Calculated properties

When Al3 Fe2 Ni1 [Pmmm, orthorhombic] is calculated with DFT (r2SCAN), the nearest-neighbour Ni–Al distance is 2.48 Å and the nearest-neighbour Fe–Al distance is 2.56 Å.
When C<sub>8</sub>H<sub>20</sub>AuF<sub>6</sub>N<sub>4</sub>P [C2/m, monoclinic] is calculated with r²SCAN+rVV10, the nearest-neighbour N–H distance is 1.01 Å, the nearest-neighbour H–C distance is 1.09 Å, the nearest-neighbour N–C distance is 1.33 Å, the nearest-neighbour P–F distance is 1.62 Å and the nearest-neighbour Au–C distance is 2.05 Å.
We ran DFT (r2SCAN) on Ga1 In2 Y1 [P4/mmm, tetragonal] and found that its closest In–In contact distance is 3.13 Å and its nearest-neighbour Y–Ga distance is 3.13 Å.
When Ga3 La2 Mg1 [Fmmm, orthorhombic] is calculated with DFT (r2SCAN), the closest Ga–Ga contact distance is 2.53 Å, the nearest-neighbour Mg–Ga distance is 2.67 Å, the nearest-neighbour La–Ga distance is 3.28 Å and the nearest-neighbour La–Mg distance is 3.36 Å.
We ran r²SCAN+U on F6 Mo1 Rb1 Sn1 [Imma, orthorhombic] and found that its nearest-neighbour Mo–F distance is 2.05 Å, its nearest-neighbour Sn–F distance is 2.32 Å and its nearest-neighbour Rb–F distance is 3.02 Å.
When Ga2 Pa1 Ru3 [P-3m1, trigonal] is calculated with DFT (r2SCAN), the nearest-neighbour Ru–Ga distance is 2.54 Å and the nearest-neighbour Pa–Ru distance is 2.67 Å.
We ran DFT (r2SCAN) on tetragonal LiLuF<sub>4</sub> and found that its nearest-neighbour Li–F distance is 1.88 Å and its nearest-neighbour Lu–F distance is 2.20 Å.
When Al1 Ca1 Y2 [Immm, orthorhombic] is calculated with DFT (r2SCAN), the nearest-neighbour Y–Al distance is 3.08 Å and the nearest-neighbour Ca–Al distance is 3.32 Å.